Computed values

BeHfTe (space group Cmcm); r²SCAN with the coupling to phonons; r2SCAN Sommerfeld coefficient 2.07 mJ/(mol K²)